full matrix elements in PBEsol, on HSE06's bands predicts that LiAgGa2Te4 (I-4) has a full-matrix-element electron mobility of 870 cm² V⁻¹ s⁻¹.
full matrix elements in PBEsol, on HSE06's bands predicts that BaZnOTe (P63mc) has a full-matrix-element electron mobility of 180 cm² V⁻¹ s⁻¹ and a μh from full matrix elements of 48 cm² V⁻¹ s⁻¹.